Simulation summary

r2SCAN+rVV10 run on VSeCl (#12) finished: mh* (24° from c*) = 2.4 m_e, hole mass 4° off [10−1] = 4.6 m_e, hole eff. mass (b direction) = 8.6 m_e
r2SCAN meta-GGA run on MgAu2Ga intermetallic (#194) finished: N_5d(EF) of Au in states/(eV·Au atom) = 0.061, N_4s(EF) of Ga in states/(eV·Ga atom) = 0.076, N_4p(EF) of Ga in states/(eV·Ga atom) = 0.39
r2SCAN with the coupling to phonons run on Tb3Ni4Si4 (terbium nickel silicide) (#71) finished: Sommerfeld coefficient γ (r2SCAN, SOC-corrected where applicable) = 25.77 mJ/(mol K²)
HSE03 run on RbCs4AuP2 (rubidium cesium gold phosphide) (#166) finished: lowest optical phonon frequency at Γ (imaginary shown as negative) = 26.56 cm-1
r2SCAN meta-GGA run on YSc4Ru5 intermetallic (#123) finished: average QTAIM atomic volume of Y = 13.9 Å^3, average QTAIM atomic volume of Sc = 10.1 Å^3, average QTAIM atomic volume of Ru = 23.0 Å^3
r2SCAN meta-GGA run on BaNbO2N (P4mm), at 300 K finished: median free path ℓ of the phonons that carry heat = 24 nm, v_median of heat-carrying phonons = 3.4 km s⁻¹, median τ of heat-carrying phonons = 9.1 ps
r2SCAN meta-GGA run on Sc4Ir3In intermetallic (#123) finished: hyperbolic spectral bandwidth Δ(ħω) = 0.00 eV, average interband dielectric loss factor ε″ over the 800–2500 nm band = 39
r2SCAN+U run on inverse spinel nickel aluminum oxide (#74), neutral O vacancy, 8i site at (0.22, 0.25, 0.01), O-rich conditions finished: change in total magnetization = 0.0 μB